Simulation summary

With r²SCAN+U+rVV10, we obtain for CoO8S2 (C2/m) (at 300 K) a median phonon group velocity (heat-carrying modes, κ_max direction) of 3.5 km/s.
Calculations on Ag3Sn2Ge3P6 (I-43m) (at 300 K) with DFT (r2SCAN) yield a median speed of heat-carrying phonons of 1.9 km/s.
Calculations on carlfriesite (CaO8Te3) (at 600 K) with DFT (r2SCAN) yield a median group speed of heat-carrying modes in the direction of poorest heat conduction of 1.6 km/s and a τ_median of heat carriers along the axis of smallest κ of 5.6 ps.
Calculations on B2BaO6Si (R-3) (at 300 K) with DFT (r2SCAN) yield a median group speed of heat-carrying modes in the direction of poorest heat conduction of 2.3 km/s and a τ_median of heat carriers along the axis of smallest κ of 18 ps.
Calculations on CrSe4Te (P2/m) (at 600 K) with r²SCAN+rVV10 yield a median phonon group velocity (heat-carrying modes, κ_max direction) of 1.9 km/s and a median relaxation time τ of the heat carriers in the direction of maximum thermal conductivity of 8.8 ps.
Calculations on InSbSe (Cm) (at 300 K) with r²SCAN+rVV10 yield a median group speed of heat-carrying modes in the direction of poorest heat conduction of 0.82 km/s and a τ_median of heat carriers along the axis of smallest κ of 44 ps.
With DFT (r2SCAN), we obtain for yttrium copper zinc arsenide (YCuZnAs2) (P3m1) (at 300 K) a median phonon group velocity (heat-carrying modes, κ_max direction) of 2.0 km/s and a median relaxation time τ of the heat carriers in the direction of maximum thermal conductivity of 11 ps.
Calculations on C3Na3O9Y (Ama2) (at 300 K) with DFT (r2SCAN) yield a median speed of heat-carrying phonons of 3.0 km/s.
Calculations on ClOYb (R-3m) (at 300 K) with r²SCAN+rVV10 yield a median phonon group velocity (heat-carrying modes, κ_max direction) of 2.0 km/s and a median relaxation time τ of the heat carriers in the direction of maximum thermal conductivity of 19 ps.
With r²SCAN+U, we obtain for vanadium molybdenum oxide (VMoO5) (Cm) (at 600 K) a median phonon group velocity (heat-carrying modes, κ_max direction) of 3.5 km/s and a median relaxation time τ of the heat carriers in the direction of maximum thermal conductivity of 2.4 ps.
Calculations on LaO14P5 (P2_1/c) (at 300 K) with DFT (r2SCAN) yield a median phonon group velocity (heat-carrying modes, κ_max direction) of 2.2 km/s.
With r²SCAN+rVV10, we obtain for epsilon-InSe (at 300 K) a median phonon group velocity (heat-carrying modes, κ_max direction) of 1.3 km/s and a median relaxation time τ of the heat carriers in the direction of maximum thermal conductivity of 43 ps.
With r²SCAN+rVV10, we obtain for AsCrSe3 (Pnma) (at 600 K) a median phonon group velocity (heat-carrying modes, κ_max direction) of 1.5 km/s and a median relaxation time τ of the heat carriers in the direction of maximum thermal conductivity of 3.5 ps.
Calculations on KCuPO4 (Cmce) (at 600 K) with DFT (r2SCAN) yield a median phonon group velocity (heat-carrying modes, κ_max direction) of 2.3 km/s and a median relaxation time τ of the heat carriers in the direction of maximum thermal conductivity of 2.1 ps.
Calculations on copper tungsten oxide (CuWO4) (P-1) (at 600 K) with DFT (r2SCAN) yield a median group speed of heat-carrying modes in the direction of poorest heat conduction of 1.6 km/s and a τ_median of heat carriers along the axis of smallest κ of 4.1 ps.
With DFT (r2SCAN), we obtain for AsErSe (Pnma) (at 300 K) a median phonon group velocity (heat-carrying modes, κ_max direction) of 1.5 km/s and a median relaxation time τ of the heat carriers in the direction of maximum thermal conductivity of 9.1 ps.
With DFT (r2SCAN), we obtain for tetragonal spinel Cu2GeO4 (at 600 K) a median group speed of heat-carrying modes in the direction of poorest heat conduction of 1.8 km/s and a τ_median of heat carriers along the axis of smallest κ of 10 ps.
Calculations on MgAl2S4 (R-3m) (at 300 K) with r²SCAN+rVV10 yield a median phonon group velocity (heat-carrying modes, κ_max direction) of 2.8 km/s and a median relaxation time τ of the heat carriers in the direction of maximum thermal conductivity of 14 ps.
Calculations on AgO6SnTe (C2/c) (at 300 K) with DFT (r2SCAN) yield a median group speed of heat-carrying modes in the direction of poorest heat conduction of 1.3 km/s and a τ_median of heat carriers along the axis of smallest κ of 20 ps.
Calculations on IrSbSe4 (C2/m) (at 600 K) with r²SCAN+rVV10 yield a median group speed of heat-carrying modes in the direction of poorest heat conduction of 0.78 km/s and a τ_median of heat carriers along the axis of smallest κ of 37 ps.
Calculations on CrP2S6 (R3) (at 300 K) with r²SCAN+rVV10 yield a median phonon group velocity (heat-carrying modes, κ_max direction) of 2.5 km/s and a median relaxation time τ of the heat carriers in the direction of maximum thermal conductivity of 14 ps.
With DFT (r2SCAN), we obtain for B2O6Sr3 (R-3c) (at 300 K) a median speed of heat-carrying phonons of 2.0 km/s.
Calculations on RbLaO2 (R-3m) (at 600 K) with DFT (r2SCAN) yield a median group speed of heat-carrying modes in the direction of poorest heat conduction of 1.6 km/s and a τ_median of heat carriers along the axis of smallest κ of 4.0 ps.
Calculations on Mn2O12S3 (R-3) (at 600 K) with r²SCAN+U yield a median speed of heat-carrying phonons of 3.1 km/s.
With DFT (r2SCAN), we obtain for Al2Ga2GeO8 (C2/m) (at 600 K) a median group speed of heat-carrying modes in the direction of poorest heat conduction of 3.2 km/s and a τ_median of heat carriers along the axis of smallest κ of 9.1 ps.
With r²SCAN+U, we obtain for chromium tungsten fluoride (Cr2WF8) (P-1) (at 300 K) a median phonon group velocity (heat-carrying modes, κ_max direction) of 2.1 km/s and a median relaxation time τ of the heat carriers in the direction of maximum thermal conductivity of 2.1 ps.
With DFT (r2SCAN), we obtain for sodium titanium oxide (Na2Ti3O7) (P2_1/m) (at 300 K) a median phonon group velocity (heat-carrying modes, κ_max direction) of 2.4 km/s and a median relaxation time τ of the heat carriers in the direction of maximum thermal conductivity of 0.54 ps.
Calculations on potassium gadolinium telluride (KGdTe4) (P4/nbm) (at 300 K) with r²SCAN+rVV10 yield a median group speed of heat-carrying modes in the direction of poorest heat conduction of 1.0 km/s and a τ_median of heat carriers along the axis of smallest κ of 19 ps.